Computed values

MgSSeZn (#25)
functional: DFT (PBEsol)
volume of the unit cell: 89.61 Å³
number of formula units Z: 1

PtSi3Sr (#107)
functional: DFT (PBE)
cell volume V: 187.7 Å³
number of formula units Z: 2

Cu5Ag (F-43m)
functional: MACE-MPA-0 (machine-learned potential)
unit cell volume (Z = 4): 322.0 Å³
volume per atom: 13.41 Å³

CV2 (#164)
functional: PET-OMAD-S (machine-learned potential)
volume of the unit cell: 31.67 Å³
number of atoms in the cell: 3

BaO2Sr (#123)
functional: OFR2
unit-cell volume: 75.77 Å³
number of formula units Z: 1
volume per atom: 18.94 Å³

ordered Ge0.875Si0.125 (#115)
functional: SevenNet-0 (machine-learned potential)
cell volume: 185.5 Å³
number of atoms in the cell: 8
volume per atom: 23.19 Å³

Cr4KO12V3 (#148)
functional: PBE+U
conventional cell volume (hexagonal axes, Z = 3): 634.2 Å³
volume per atom: 10.57 Å³

CuNb3O8 (#14)
functional: AM05
unit-cell volume (48 atoms): 552.0 Å³

MoReSe4 (#164)
functional: PBE+D3(BJ)
volume of the unit cell: 233.2 Å³
number of formula units Z: 2

lanthanum scandate (LaScO3) (#156)
functional: DFT (PBEsol)
volume of the conventional unit cell (Z = 1): 67.77 Å³

AsBrZn2 (#160)
functional: PBE+rVV10L
unit cell volume (hexagonal axes): 311.3 Å³
number of formula units Z: 3
volume per atom: 25.94 Å³

magnesium germanium phosphide (MgGeP2) (#166)
functional: DFT (PBEsol)
cell volume (hexagonal axes, 12 atoms): 210.1 Å³

AgInMg (#216)
functional: DFT (r2SCAN)
cell volume V (Z = 4): 274.0 Å³

LaCo6As2 (P4/mmm)
functional: BEEF-vdW
volume of the conventional unit cell (9 atoms): 133.6 Å³

Cs6MgSn8 (#205)
functional: DFT (r2SCAN)
cell volume: 3140 Å³
number of formula units Z: 4

GaLuNa2S4 (#82)
functional: PET-OMat-S (machine-learned potential)
unit cell volume: 424.3 Å³
number of formula units Z: 2
volume per atom: 26.52 Å³

SeSn2Te3Zn2 (#156)
functional: rev-vdW-DF2
volume of the unit cell: 282.7 Å³
number of atoms in the cell: 8

In5GaN4Sb2 (Pmm2)
functional: DFT-LDA
unit cell volume: 232.2 Å³
number of formula units Z: 1

AgAuRhZn3 (#139)
functional: PET-OMAD-S (machine-learned potential)
cell volume (24 atoms): 347.4 Å³

α-cesium antimony chloride (#150)
functional: LAK
unit-cell volume: 465.6 Å³
number of atoms in the cell: 14

AlLaMgY (#129)
functional: DFT (PBEsol)
unit-cell volume (8 atoms): 210.8 Å³
volume per atom: 26.35 Å³

CsRbIrClBr5 (Imm2)
functional: DFT (r2SCAN)
unit cell volume: 584.1 Å³
number of atoms in the cell: 18

Fe2Ge2Sc (#57)
functional: DFT (PBE)
unit cell volume: 287.4 Å³
number of formula units Z: 4

MnPd3Zr4 (#123)
functional: DFT (r2SCAN)
volume of the conventional unit cell (Z = 1): 143.1 Å³
volume per atom: 17.89 Å³